chalcopyrite ZnSiP2 [I-42d], electrons
functional: r2SCAN+SOC
thermoelectric power (TEP) at 600 K with doping of 1e+18 per cubic centimetre: -580 μV K⁻¹
thermoelectric power (TEP) at 600 K with doping of 1e+19 per cubic centimetre: -384 μV K⁻¹
thermoelectric power (TEP) at 600 K with doping of 1e+20 per cubic centimetre: -203 μV K⁻¹
thermoelectric power (TEP) at 600 K with doping of 1e+21 per cubic centimetre: -70 μV K⁻¹

GeBr₂F₁₀ [P2₁/c, monoclinic]
functional: r2SCAN+rVV10 and r2SCAN
electron Fröhlich coupling constant: 5.96
averaged LO-phonon energy ELO: 48 meV

InHg₂CuS₄ [Pmn2₁, orthorhombic], point defect In_Cu
functional: r2SCAN with HSE06 band edges
remark: further charges may be stable
(2+/+) double donor level above the valence band: 0.71 eV
(2+/+) double donor level below the conduction band: 0.01 eV
(+/0) donor level above the valence band: 0.72 eV
(+/0) donor level below the conduction band: 0.00 eV

Sn₄Te₃S [R3̄m, rhombohedral]
functional: r2SCAN+rVV10
EFG Vzz (S): -3.98 ×10²¹ V/m²
S quadrupolar asymmetry parameter ηQ: 0.00
absolute value of the nuclear quadrupole coupling constant of sulfur: 6.67 MHz
maximum sulfur nuclear quadrupole resonance (NQR) frequency: 3.34 MHz

La2Ti2O7 [P21]
functional: DFT (r2SCAN)
G-modulus: 69.2 GPa
tensile modulus: 179 GPa
Poisson's ratio (μ): 0.29
volumetric mass density: 5.76 g/cc
B: 137 GPa
universal anisotropy: 0.92
experiment: density 5.78 g/cm³ (monoclinic layered perovskite, theoretical density from unit cell)

HgCa₂ [Pnma, orthorhombic], (101) facet
functional: DFT (r2SCAN)
surface energy γ: 0.64 J m⁻²

PbO(100) [Pbcm] covered by Ir(111) [Fm3̄m]
functional: r2SCAN+rVV10
shortest interfacial contact distance: 2.73 Å
interface dipole: 2.22 eV

As₂Te₂Se [R3̄m, rhombohedral], point defect Cuᵢ
functional: a hydrogen-like model (on r2SCAN+rVV10's band mass)
remark: a hydrogen-like estimate
donor depth below Ec: 0.00 eV
depth ΔE of the deepest defect level from the closer of Ec and Ev: 0.00 eV

BaTiO₃(100) [P4mm] covered by Ti(101̄1) [P6₃/mmc]
functional: r2SCAN+rVV10
shortest interfacial contact distance: 2.00 Å
interface dipole: -0.295 eV

Hf₃ScC₂Se₂ [P3m1, trigonal]
functional: DFT (r2SCAN)
N(EF): 0.32 per eV per atom

TiAl₃(101) [I4/mmm]/ZnO₂H₂(001) [P2₁2₁2₁] interface
functional: r2SCAN+rVV10 with HSE06 band edges
remark: this method failed a lab check: a barrier's change between two metals on one substrate
electron injection barrier: 0.942 eV
hole injection barrier: 3.98 eV

Sr2ZnN2 [I4/mmm]
functional: r2SCAN+SOC
valence-band spin splitting Δv: 0.00 meV
VB spin-splitting coefficient α: 0.00 eV Å
conduction-band spin splitting: 0.00 meV
spin-splitting parameter α of the conduction band: 0.00 eV Å

Al₂Ga₂PAs₃ [R3m, rhombohedral]
functional: DFT (LDA)
volume per atom: 21.6 Å^3/atom

perovskite SrHfS3 [Pnma], neutral Hf vacancy, Hf-rich
functional: DFT (r2SCAN)
formation energy: 7.75 eV

InAlN2 [P3m1], +1% biaxial strain in the (11-20) plane, other dimensions held
functional: evGW0@r2SCAN
calculated direct gap Eg,dir: 1.991 eV
experiment: Al0.5In0.5N (alloy, wurtzite, P63mc): optical gap 2.56 eV (film, sputtered on sapphire, degenerate n-type 10^20-10^21 cm-3, Burstein-Moss shifted)

La₂Si₂O₇(011) [P2₁/c] grown on AlAs(110) [F4̄3m]
functional: r2SCAN+rVV10 with HSE06 band edges
valence band lineup (La₂Si₂O₇ measured from AlAs): -2.40 eV
conduction band lineup (La₂Si₂O₇ measured from AlAs): 2.57 eV

C₁₀H₁₂Br₂O₂ [P1̄, triclinic]
functional: r2SCAN+rVV10
energy separation ΔE to the next valence band: 0.04 eV

P-3m1 ZrSe2(0001) on Fm-3m LiF(100)
functional: r2SCAN+rVV10
work of separation: 0.23 J m⁻²
shortest interfacial contact distance: 3.27 Å
interface dipole: 0.23 eV

IrSi₃P₃ [P2₁, monoclinic], p-type transport
functional: HSE06+SOC
thermoelectric power (TEP) at 300 K with doping of 1e+18 per cubic centimetre: 583 μV K⁻¹
thermoelectric power (TEP) at 300 K with doping of 1e+19 per cubic centimetre: 387 μV K⁻¹
thermoelectric power (TEP) at 300 K with doping of 1e+20 per cubic centimetre: 204 μV K⁻¹
thermoelectric power (TEP) at 300 K with doping of 1e+21 per cubic centimetre: 64 μV K⁻¹

AlScTe₃ [Ama2, orthorhombic]
functional: r2SCAN+rVV10
remark: elastically unstable
stiffness coefficient c44: -5.5 GPa
stiffness coefficient c55: 22.3 GPa
stiffness coefficient c66: 12.4 GPa

sodalite-type Mg₄P₆N₁₂S, point defect Si_N
functional: r2SCAN with HSE06 band edges
(3+/2+) triple donor level above the valence band: 0.57 eV
(3+/2+) triple donor level below the conduction band: 5.78 eV
(2+/+) double donor level above the valence band: 1.25 eV
(2+/+) double donor level below the conduction band: 5.10 eV
(+/0) donor level above the valence band: 3.26 eV
(+/0) donor level below the conduction band: 3.09 eV

largely disordered MoTl on an a-ZrO₂ substrate, with 4.5 interfacial O atoms per nm²
functional: DFT (r2SCAN)
remark: a learned potential made the glass; this method failed its lab check
effective work function (EWF): 4.557 eV

holmium(III) sulfide (Ho₂S₃) [Pnma, orthorhombic], at a temperature of 300 K
functional: DFT (r2SCAN)
median phonon MFP for thermal transport: 25 nm
median group velocity vg of the heat carriers: 2.3 km s⁻¹
median relaxation time τ of the heat carriers: 11 ps

SbAs2P [Pm]
functional: r2SCAN+rVV10
volume-normalised absorption cross-section of a small spherical particle in water over 400–700 nm: 7.7 μm²/μm³
volume-normalised absorption cross-section of a small spherical particle in water over 700–1350 nm: 2.0 μm²/μm³